First-principles data

La3Te4 [I-43d]; r²SCAN+rVV10; wavelength of the reflectance dip 460 nm; R at the reflectance dip 33 %
In₂CoNiSb₂ [R3m], (10-10) plane strained biaxially by -1%; PET-OMat-S (machine-learned potential) (remark: without LO-TO splitting); ω_max(Γ) 195 cm^-1
IrCu₂Al [I4/mmm]; r2SCAN; mean atomic volume 12.8 Å^3/atom
ordered Na₀.₅Li₁.₅BeS₂ [Cm]; r2SCAN (remark: doubtful); electron effective mass 0.87 m_e